Calculated properties

Formula; Space group; Theory; Electron band mass [m₀]
rhombohedral CaAgTeBr; R-3m; HSE06+D3; 0.26
orthorhombic Ca2HfO4; Pbam; DFT-r2SCAN; 0.72